With r2SCAN, we obtain for the 193Ir Mössbauer spectrum of tetragonal Al2Ir2Ni2MnTi (space group P-4m2) an isomer shift against Ir metal (Ir) of 1.11 mm/s.

With r2SCAN, we obtain for the 193Ir Mössbauer spectrum of tetragonal IrRh6Co (space group P4/mmm) an isomer shift against Ir metal (Ir) of 0.82 mm/s.

Calculations on the 193Ir Mössbauer spectrum of Ra2CeIrO6 (space group Fm-3m) with r2SCAN yield an isomer shift against Ir metal (Ir) of -0.94 mm/s and a quadrupole splitting (Ir) of 0.00 mm/s.

With r2SCAN, we obtain for the 193Ir Mössbauer spectrum of tetragonal Ir2Fe (space group I4/mmm) an isomer shift against Ir metal (Ir) of 0.30 mm/s.

Calculations on the 193Ir Mössbauer spectrum of triclinic Ir2Sr13 (space group P-1) with r2SCAN yield an isomer shift against Ir metal (Ir) of 2.88 mm/s.

With r2SCAN, we obtain for the 193Ir Mössbauer spectrum of orthorhombic Al2IrCr2B2 (space group Cmmm) an isomer shift against Ir metal (Ir) of -0.35 mm/s.

Calculations on the 193Ir Mössbauer spectrum of monoclinic Al9Ir2 (space group P21/c) with r2SCAN yield an isomer shift against Ir metal (Ir) of 0.70 mm/s.

Calculations on the 193Ir Mössbauer spectrum of BaMg3Ir (space group Pm-3m) with r2SCAN yield an isomer shift against Ir metal (Ir) of 0.56 mm/s and a quadrupole splitting (Ir) of 0.00 mm/s.

Calculations on the 193Ir Mössbauer spectrum of monoclinic IrSbS4 (space group C2/m) with r²SCAN+rVV10 yield an isomer shift against Ir metal (Ir) of -0.64 mm/s.

With r2SCAN, we obtain for the 193Ir Mössbauer spectrum of tetragonal Ir2RhTa3 (space group P4/mmm) an isomer shift against Ir metal (Ir) of 0.92 mm/s.

With r2SCAN, we obtain for the 193Ir Mössbauer spectrum of hexagonal IrBa2O6 (space group P63mc) an isomer shift against Ir metal (Ir) of 2.51 mm/s.

With r2SCAN, we obtain for the 193Ir Mössbauer spectrum of CaIrZnGa (space group C2/m) an isomer shift against Ir metal (Ir) of 0.27 mm/s.

Calculations on the 193Ir Mössbauer spectrum of tetragonal InIrSr2N (space group P4/mmm) with r2SCAN yield an isomer shift against Ir metal (Ir) of 1.30 mm/s.

With r2SCAN, we obtain for the 193Ir Mössbauer spectrum of orthorhombic Ir2TaZr (space group Pmma) an isomer shift against Ir metal (Ir) of 1.21 mm/s.

Calculations on the 193Ir Mössbauer spectrum of tetragonal Ga4IrRu2 (space group I4/mmm) with r2SCAN yield an isomer shift against Ir metal (Ir) of -0.75 mm/s.

Calculations on the 193Ir Mössbauer spectrum of monoclinic IrRb2Cl2F4 (space group C2/m) with r2SCAN yield an isomer shift against Ir metal (Ir) of -1.33 mm/s.

Calculations on the 193Ir Mössbauer spectrum of hexagonal AlIrMg2 (space group P63/mmc) with r2SCAN yield an isomer shift against Ir metal (Ir) of 1.01 mm/s.

With r2SCAN, we obtain for the 193Ir Mössbauer spectrum of rhombohedral IrNaK3O6 (space group R-3c) an isomer shift against Ir metal (Ir) of 2.51 mm/s.

With r2SCAN, we obtain for the 193Ir Mössbauer spectrum of orthorhombic GaIn3IrCa (space group Pmma) an isomer shift against Ir metal (Ir) of -0.33 mm/s.

With r2SCAN, we obtain for the 193Ir Mössbauer spectrum of SrIrAl2 (space group R-3m) an isomer shift against Ir metal (Ir) of 0.73 mm/s.

Calculations on the 193Ir Mössbauer spectrum of V2Ru3Ir3 (space group P-6m2) with r2SCAN yield an isomer shift against Ir metal (Ir) of 1.11 mm/s.

Calculations on the 193Ir Mössbauer spectrum of IrPt3 (space group P4/nmm) with r2SCAN yield an isomer shift against Ir metal (Ir) of -0.12 mm/s.

Calculations on the 193Ir Mössbauer spectrum of monoclinic IrY3Ca (space group P21/m) with r2SCAN yield an isomer shift against Ir metal (Ir) of 2.67 mm/s.

Calculations on the 193Ir Mössbauer spectrum of hexagonal Al3Pt2IrZr3 (space group P-62m) with r2SCAN yield an isomer shift against Ir metal (Ir) of 1.50 mm/s.

Calculations on the 193Ir Mössbauer spectrum of orthorhombic IrTi3O (space group Cmcm) with r2SCAN yield an isomer shift against Ir metal (Ir) of 1.99 mm/s.